Calculated properties

| crystal | symmetry | method | mean Bader charge on lanthanum atoms [e] | mean Bader charge on magnesium atoms [e] | mean Bader charge on gold atoms [e] | mean Bader charge on tin atoms [e] |
|---|---|---|---|---|---|---|
| SnAu$_3$Mg$_2$La$_3$ | Amm2 | r2SCAN meta-GGA | 1.45 | 1.40 | -2.12 | -0.78 |